r2SCAN+rVV10 run on monoclinic F3 H6 In1 N2 in C2/m, No. 12 finished: N NQCC (absolute value) = 2.11 MHz, max. NQR freq. (N) = 1.78 MHz
DFT-PBEsol run on TiMnCoGa in F-43m (remark: without LO-TO splitting) finished: top zone-centre optical mode = 273 cm-1
DFT-r2SCAN run on tetragonal Hf5 Rh4 Zn1 in P4/mmm, No. 123 finished: formation energy = -0.75 eV atom⁻¹
r2SCAN and r2SCAN+rVV10 run on rhombohedral Cl4 Cs6 O1 in R-3c, No. 167 finished: frequency of the highest polar LO mode = 263 cm-1